Computed values

DFT-r2SCAN predicts that Sc₂Ti₂O₅Se₂ [I4/mmm] has a theoretical band gap volume deformation potential of 0.95 eV and a theoretical direct band gap deformation potential ∂Eg,dir/∂ln V of 0.95 eV.
r2SCAN+rVV10 gives BaHo2S4 [Pnma] (remark: 4f levels left out) a bandgap pressure coefficient αP of -39.7 meV/GPa, a theoretical band gap volume deformation potential of 2.69 eV, a theoretical direct band gap deformation potential ∂Eg,dir/∂ln V of 2.69 eV and a bulk modulus of elasticity of 67.8 GPa.
DFT-r2SCAN gives Pr₂Ir₃Ge₅ [Ibam] a PDOS(EF) of praseodymium 5d orbitals per eV per atom of Pr of 0.44, a PDOS(EF) of iridium 5d orbitals per eV per atom of Ir of 0.36, a PDOS(EF) of germanium 4s orbitals per eV per atom of Ge of 0.030 and a PDOS(EF) of germanium 4p orbitals per eV per atom of Ge of 0.23.
DFT-r2SCAN gives Au₂Al₃Si₅ [P2₁/m] a net magnetic moment μ of 0.00 Bohr magnetons per atom.
DFT-r2SCAN gives Sr₂PtSn₃ [Fmmm] an electronic DOS at the Fermi energy of 0.40 per eV per atom.
r2SCAN with HSE06's shift predicts that amorphous In58Ga19Sn16Ge7 oxide (remark: a learned potential made the glass) has an index of refraction (n) for 633 nm light of 2.053.
r2SCAN+U gives perovskite lutetium manganite a Pugh's ductility index (B/G) of 2.35, a longitudinal wave speed cL of 5.83 km s⁻¹, a S-wave velocity VS of 3.04 km s⁻¹, a Debye velocity of 3.40 km s⁻¹, a θD of 455 K and a κ_min of 1.3 W m⁻¹ K⁻¹.
DFT-r2SCAN gives Hf3Cr2Ga6 [Pmmn] a total DOS at the Fermi energy calculated with SOC of 0.49 per eV per atom.